DFT results

rev-vdW-DF2 gives Ta7Nb11Te24 (space group P2/m) a calculated density of 8.87 g/cm³, an energy relative to competing phases of 66 meV/atom and a D(E<sub>F</sub>) of 0.55 per eV per atom.

r2SCAN+rVV10 gives NH<sub>3</sub> (space group P2<sub>1</sub>3, no. 198) a net spin moment of 0.0 μB per atom.

r2SCAN meta-GGA gives Cd<sub>4</sub>SSe<sub>2</sub>Te (space group R3m, no. 160) a calculated density of 6.772 g/cm³, an avg. NN distance r<sub>NN</sub> of 2.835 Å, an a-axis length of 4.039 Å, a c of 39.95 Å and a ⟨d⟩ from the Cd site to its 6 NNs of 2.867 Å.

r2SCAN meta-GGA gives the hafnium molybdenum silicide HfMoSi (space group Pnma, no. 62) a shear modulus μ of 113 GPa and a Young's modulus E of 286 GPa.

HSE06 hybrid DFT gives the cesium aluminum telluride CsAlTe<sub>2</sub> (space group Ama2, no. 40) a mean atomic volume of 48 Å³/atom.

MACE-MPA-0 (machine-learned potential) predicts that Mg2HfGeO6 (space group R3) (R3 order with 54% unlike pairs) has a mean atomic volume of 11 Å³/atom.

r2SCAN with spin–orbit coupling gives electrons in magnesium cadmium zinc oxide Mg<sub>2</sub>CdZnO<sub>4</sub> (space group I-42m, no. 121) a maximum PF/τ at 300 K of 2.2 ×10¹⁰ W/(m K² s), a maximum PF/τ at 600 K of 6.0 ×10¹⁰ W/(m K² s) and a maximum PF/τ at 900 K of 11 ×10¹⁰ W/(m K² s).

r2SCAN meta-GGA predicts that the strontium technetium nitride SrTcN<sub>3</sub> (space group C2/c, no. 15) has an avg. Bader charge (Sr) of 1.60 e, an avg. Bader charge (Tc) of 2.01 e and an avg. Bader charge (N) of -1.20 e.

HSE06 hybrid DFT predicts that the rubidium copper cobalt chloride RbCuCoCl<sub>4</sub> (space group P2<sub>1</sub>/m, no. 11) has a theoretical bandgap energy of 3.3 eV.

r2SCAN+U predicts that the (010) Gd1 Na1 O6 Ti2 surface (space group #31) has a surface ionisation energy of 6.9 eV.

DFT-LDA gives AlZr<sub>3</sub>Ti<sub>2</sub> intermetallic (space group P4/mmm, no. 123) a DOS within ~0.2 eV of E<sub>F</sub> of 1.270 states/eV per atom.

r2SCAN meta-GGA gives the calcium rhodium germanide CaRh<sub>2</sub>Ge (space group P6<sub>3</sub>/mmc, no. 194) an average atomic basin volume of calcium from Bader analysis of 13.2 Å³, an average atomic basin volume of rhodium from Bader analysis of 20.5 Å³ and an average atomic basin volume of germanium from Bader analysis of 15.2 Å³.

HSE06 hybrid DFT predicts that BeCuAgGeTe<sub>4</sub> (space group I-4, no. 82) has an incompressibility of 51 GPa.

r2SCAN+rVV10 predicts that ScAsS<sub>3</sub> (space group Pnma, no. 62) (evaluated at temperature T = 300 K) has a frequency below which phonons contribute 50% of κ<sub>L</sub> of 61 cm^-1 and a frequency below which phonons contribute 90% of κ<sub>L</sub> of 154 cm^-1.

r2SCAN meta-GGA predicts that MoB2O6 (space group Ibam) has a r2SCAN-calculated gap in the absence of spin-orbit effects of 2.88 eV.

r2SCAN+rVV10 shifted to the HSE06 gap gives the rubidium scandium hafnium sulfide Rb<sub>3</sub>Sc<sub>3</sub>HfS<sub>8</sub> (space group R-3m, no. 166) a static index of refraction (electronic only) of 2.29, an ε<sub>inf</sub> of 5.25, a n at 589 nm of 2.44, a Δn(λ → ∞) of 0.169, a birefringence at 589 nm of 0.238 and an E<sub>onset</sub> (direct absorption, α = 1/μm) of 3.39 eV.

r2SCAN meta-GGA predicts that TiCoPtZn intermetallic (space group F-43m, no. 216) (lattice parameters set to TiCoNiZn values) has an avg. NN distance r<sub>NN</sub> of 2.503 Å and a ⟨d⟩ from the Pt site to its 8 NNs of 2.503 Å.

r2SCAN+rVV10 gives a random alloy of Te<sub>0.148</sub>Zr<sub>0.852</sub>Se<sub>2</sub> (space group P-3m1, no. 164) an E<sub>form</sub> of -1.3 eV atom⁻¹.

r2SCAN meta-GGA gives Ti<sub>4</sub>GaAl intermetallic (space group P4/mmm, no. 123) a plasma energy of 3.59 eV, a √⟨v_F²⟩ of 3.83 ×10⁵ m/s, a ρλ of 15.4 ×10⁻¹⁶ Ω m², an ω<sub>p</sub>,min of 1.49 eV, a highest plasma frequency ω<sub>p</sub> in any direction of 4.27 eV and a figure of merit ρλ along the optimal transport axis of 11.0 ×10⁻¹⁶ Ω m².

r2SCAN+rVV10 with HSE06 band edges gives orthorhombic Ge<sub>2</sub>ON<sub>2</sub>(010) with a rhombohedral AlF<sub>3</sub>(01-12) overlayer a hole barrier from the film into the substrate of -3.47 eV and an electron barrier from the substrate into the film of 2.82 eV.

r2SCAN meta-GGA predicts that the hafnium platinum arsenide Hf<sub>2</sub>PtAs (space group P2<sub>1</sub>/m, no. 11) has an As 4p electron count per atom (filled states) of 3.8 and a barycentre of the filled part of the As 4p band referenced to the Fermi energy of -4.50 eV.

r2SCAN+rVV10 with HSE06 band edges gives Sb<sub>S</sub> in CdAlSbS (space group R3m, no. 160) (defect formation energy minimized over growth conditions) (remark: further charges may be stable) an E<sub>f</sub>(q = 0, E<sub>F</sub> = E<sub>VBM</sub>) of 0.80 eV and an E<sub>f</sub>(q = -1, E<sub>F</sub> = E<sub>VBM</sub>) of 0.98 eV.

r2SCAN meta-GGA gives Zr2CoZn3 (space group R-3m) a Zr-site V<sub>zz</sub> of 2.00 ×10²¹ V/m², an EFG asymmetry parameter η at the Zr site of 0.00, a Zr quadrupolar coupling constant C<sub>Q</sub> (absolute value) of 8.50 MHz, a position of the highest-frequency peak in the zirconium NQR spectrum of 2.55 MHz, a Co-site V<sub>zz</sub> of 3.14 ×10²¹ V/m² and an EFG asymmetry parameter η at the Co site of 0.00.

derived from Berry phases under strain for piezoelectricity (r2SCAN+U, with HSE06's ε∞) gives the aluminum chromium oxide Al<sub>3</sub>CrO<sub>6</sub> (space group R3, no. 146) a clamped-film sensing figure of merit of 3.3 GV/m.